Calculated properties

r²SCAN gives Na2Pd3Pt3GeSi3 (Cmmm, no. 65) a conventional cell volume (48 atoms) of 806.4 Å³.
r²SCAN gives Ra2BaPoO6 (Fm-3m, no. 225) a unit-cell volume (40 atoms) of 750.0 Å³ and a volume per atom of 18.75 Å³.
r²SCAN gives calcium metasilicate (CaSiO3) (I4/mcm, no. 140) a volume of the conventional unit cell (20 atoms) of 182.2 Å³ and a volume per atom of 9.110 Å³.
r²SCAN gives Li2AuSb (F-43m) a unit-cell volume of 281.6 Å³ and a number of atoms in the cell of 16.
PBE gives Hf2TiGeO8 (Pmmm, no. 47) a volume of the unit cell of 137.8 Å³ and a number of formula units Z of 1.
PET-OMAD-S (machine-learned potential) gives MgCd3Te4 (P-43m, no. 215) a conventional cell volume of 272.2 Å³ and a number of atoms in the cell of 8.
PBE predicts that ScNi2Ga (Pnma) has a cell volume V of 236.2 Å³ and a number of formula units Z of 4.
PBEsol gives Li4NdPt2 (P42/mnm, no. 136) a unit cell volume of 236.6 Å³, a number of atoms in the cell of 14 and a volume per atom of 16.90 Å³.
r2SCAN+rVV10 predicts that Nd2SbTe3 (Pccm) has a volume of the conventional unit cell of 361.8 Å³ and a number of formula units Z of 2.
r2SCAN+U gives Nb5V4O12 (Pmn21, no. 31) a unit cell volume (Z = 2) of 475.0 Å³ and a volume per atom of 11.31 Å³.
PET-OMAD-S (machine-learned potential) gives Pb3SnS3Te (Amm2, no. 38) a volume of the conventional unit cell (16 atoms) of 434.1 Å³.
r²SCAN predicts that LiMgBe3Al (R3m, no. 160) has a volume of the conventional unit cell (hexagonal axes) of 228.6 Å³ and a number of formula units Z of 3.
HSE06 predicts that Mo5B2As (I4/mcm, no. 140) has a unit cell volume (Z = 4) of 403.8 Å³.
HSE06 gives silica (SiO2) (P6322, no. 182) a unit cell volume of 191.1 Å³, a number of formula units Z of 4 and a volume per atom of 15.93 Å³.
LDA gives Ga2ScN3 (I-4m2, no. 119) a unit-cell volume of 143.9 Å³, a number of atoms in the cell of 12 and a volume per atom of 11.99 Å³.
r2SCAN+U predicts that CuCoO2 (P42/mmc, no. 131) has a cell volume V of 90.56 Å³ and a number of atoms in the cell of 8.
HSEsol gives Pt5Zn (P4/mmm, no. 123) a unit cell volume of 86.92 Å³ and a number of formula units Z of 1.
PBEsol predicts that rutile titanium dioxide (P42/mnm, no. 136) has a cell volume V (6 atoms) of 61.98 Å³.
PET-MAD-S 1.6 (machine-learned potential) gives scandium monosulfide (ScS) (P63/mmc, no. 194) a cell volume V (8 atoms) of 142.1 Å³ and a volume per atom of 17.77 Å³.
PBEsol gives NaSrP (F-43m) a cell volume V (12 atoms) of 340.1 Å³.
SG4 gives PdNi2AsTe (P21/m, no. 11) a conventional cell volume of 160.5 Å³ and a number of formula units Z of 2.
rev-vdW-DF2 gives lutetium sulfide (Lu2S3) (R-3m, no. 166) a unit cell volume (hexagonal axes) of 372.6 Å³ and a number of formula units Z of 3.
PET-OMat-S (machine-learned potential) predicts that Mg4HfAg5 (P4/mmm) has a unit cell volume (Z = 1) of 187.5 Å³.
PBE predicts that Hf3SnO8 (P-4m2, no. 115) has a cell volume V (Z = 1) of 137.2 Å³.